a learned potential, on a structure that it relaxed and DFT didn't predicts that WC-type molybdenum monocarbide (partner: Fe(110)) has a work of adhesion to Fe(110) from a machine-learning potential (structure relaxed with the potential, not with DFT) of 4.93 J/m².